Calculated properties

| Compound | Symmetry | Functional | Volume of the conventional unit cell [Å³] | Number of formula units Z |
|---|---|---|---|---|
| Nb₂W₃C₂N₃ | P3m1 | hybrid DFT (HSE06) | 104.2 | 1 |